{"compound": "pseudocubic CdIn₂Se₄", "method": "PET-OMat-S (machine-learned potential)", "cell volume V (Z = 1) [Å³]": 212.9, "volume per atom [Å³]": 30.41}
{"compound": "Mg2 O8 Sb2 Sr1", "space_group": "P3̄", "method": "MACE-MPA-0 (machine-learned potential)", "cell volume V [Å³]": 233.3, "number of formula units Z": 1}
{"compound": "Hf2 In1 Mo1", "space_group": "P4/mmm", "method": "SCAN+rVV10", "cell volume V (4 atoms) [Å³]": 77.87, "volume per atom [Å³]": 19.47}
{"compound": "Au1 Na1 O4 Sr2", "space_group": "P4/mmm", "method": "MS-PBEl", "cell volume V (8 atoms) [Å³]": 122.3}
{"compound": "Co5 Fe2 Ni1 Pd4", "space_group": "Cm", "method": "DFT-PBEsol", "cell volume V (24 atoms) [Å³]": 291.1, "volume per atom [Å³]": 12.13}
{"compound": "zinc-blende BeSe", "space_group": "F-43m", "method": "DFT (LDA)", "cell volume V (8 atoms) [Å³]": 131.9}
{"compound": "Li2GeSSe2", "space_group": "Cmc21", "method": "DFT-HSE06", "cell volume V (Z = 4) [Å³]": 544.6}
{"compound": "TiAsPO6F2", "space_group": "P3m1", "method": "SevenNet-l3i5+D3(BJ) (machine-learned potential)", "cell volume V [Å³]": 150.6, "number of formula units Z": 1}
{"compound": "Al2 Co4 In1 Mn1", "space_group": "I4/mmm", "method": "DFT-r2SCAN", "cell volume V (16 atoms) [Å³]": 201.8}
{"compound": "Ca2TaNbO4F2", "space_group": "Ima2", "method": "DFT-r2SCAN", "cell volume V (40 atoms) [Å³]": 506.8}
{"compound": "In4 Ni1 Pd3 Sr4", "space_group": "Pm", "method": "SevenNet-l3i5 (machine-learned potential)", "cell volume V (Z = 1) [Å³]": 302.7, "volume per atom [Å³]": 25.23}
{"compound": "Cl4 Rb2 Zn1", "space_group": "Pnma", "method": "r2SCAN+rVV10", "cell volume V [Å³]": 819.3, "number of formula units Z": 4, "volume per atom [Å³]": 29.26}
{"compound": "NbWSe4", "space_group": "P2/m", "method": "r2SCAN+rVV10", "cell volume V (Z = 1) [Å³]": 129.0}
{"compound": "Au1 O6 Tb3", "space_group": "P1̄", "method": "DFT-r2SCAN", "cell volume V [Å³]": 137.1, "number of formula units Z": 1, "volume per atom [Å³]": 13.71}
{"compound": "F1 O7 Sb3", "space_group": "Cmmm", "method": "DFT-PBE", "cell volume V [Å³]": 273.9, "number of atoms in the cell": 22}
{"compound": "N1 Ti1 V1 Zr1", "space_group": "P6̄m2", "method": "DFT-r2SCAN", "cell volume V (Z = 2) [Å³]": 114.4, "volume per atom [Å³]": 14.30}